First-principles data

Task: estimate the r²SCAN+SOC result for aluminum-site mercury (site 6 of 9) in Al₉Cu₂Pt₄ in P3m1 (site fraction 1/27).
Answer: D(E) averaged from about 0.4 eV below to about 0.4 eV above EF 0.189 states/eV per atom

Task: estimate the WC result for silver-site gold in Ag₃Al₂La in P6/mmm (16.7% Au substitution).
Answer: D(E) averaged from about 0.4 eV below to about 0.4 eV above EF 0.555 states/eV per atom

Task: estimate the SG4 result for a neutral lithium vacancy in LiS₂Sn in R-3m (cell size N_atoms = 28).
Answer: D(E) averaged from about 0.4 eV below to about 0.4 eV above EF 0.333 states/eV per atom

Task: estimate the DFT-PBEsol result for C₂In₁₃ in R-3m.
Answer: D(E) averaged from about 0.4 eV below to about 0.4 eV above EF 0.327 states/eV per atom, G_Hill 15.97 GPa, modulus of elasticity (Hill average) 42.94 GPa, c11 65.48 GPa, c12 31.87 GPa and c13 32.87 GPa

Q: What does vdW-DF-cx give for Pt₃S₃Se₇Ti₂ in P3m1 (P = 4 GPa)?
A: The D(E) averaged from about 0.4 eV below to about 0.4 eV above EF is 0.321 states/eV per atom.

Q: What does DFT-PBEsol give for LaMoO4 in C2/c?
A: The D(E) averaged from about 0.4 eV below to about 0.4 eV above EF is 0.362 states/eV per atom, the degree of spin polarisation around EF is 62.80 %, the G_Hill is 56.83 GPa, the modulus of elasticity (Hill average) is 150.2 GPa, the maximum atom-resolved spin moment is 0.487 Bohr magnetons and the Poisson's ratio νH in the Hill approximation is 0.322.

Q: What does DFT-r2SCAN give for MnPPd in P-62m?
A: The D(E) averaged from about 0.4 eV below to about 0.4 eV above EF is 0.585 states/eV per atom, the degree of spin polarisation around EF is -10.78 % and the maximum atom-resolved spin moment is 3.135 Bohr magnetons.

Q: What does TASK give for GeMg₂SnSr in I4mm (superlattice period 1 + 1)?
A: The D(E) averaged from about 0.4 eV below to about 0.4 eV above EF is 0.224 states/eV per atom.

Task: estimate the DFT-PBEsol result for a neutral tantalum vacancy (next to 3 C and 3 N) in C₂N₃Ta₄W in Cm (cell size N_atoms = 30).
Answer: D(E) averaged from about 0.4 eV below to about 0.4 eV above EF 0.310 states/eV per atom

Q: What does DFT-r2SCAN give for AgBa₂Ir₃Sn₄ in C222?
A: The D(E) averaged from about 0.4 eV below to about 0.4 eV above EF is 0.654 states/eV per atom.

Q: What does DFT-HSE06 give for silicon-site nickel (site 3 of 3) in La₂Pt₃RhSi₄ in P-4m2 (25% Ni substitution) (remark: doubtful: the average over energy may be far from the value at the Fermi level itself, and can even change the other way)?
A: The D(E) averaged from about 0.4 eV below to about 0.4 eV above EF is 0.350 states/eV per atom.

Q: What does SCAN give for B₂Re in P6₃/mmc?
A: The D(E) averaged from about 0.4 eV below to about 0.4 eV above EF is 0.351 states/eV per atom.

Q: What does HSE06+D3(BJ) give for Nb₂S₅Te₃W₂ in Pm?
A: The D(E) averaged from about 0.4 eV below to about 0.4 eV above EF is 0.319 states/eV per atom.

Q: What does AM05 give for In₇Pt₄Rh₂Sn in Pm (uniaxial strain ∥ [100]: +1.6%)?
A: The D(E) averaged from about 0.4 eV below to about 0.4 eV above EF is 0.510 states/eV per atom.

Task: estimate the DFT-PBEsol result for CrMoSb₄ in Cm ((001)-plane biaxial strain: +2.4%).
Answer: D(E) averaged from about 0.4 eV below to about 0.4 eV above EF 0.550 states/eV per atom, maximum atom-resolved spin moment 2.124 Bohr magnetons, E(ε) − E(0) 11.94 meV per atom and direction-averaged in-plane stress σip (positive for tension) 3.696 GPa

Q: What does OFR2 give for zinc-site gallium in Ni₂Se₄Zn in I4₁/amd (site fraction 1/4)?
A: The D(E) averaged from about 0.4 eV below to about 0.4 eV above EF is 0.627 states/eV per atom.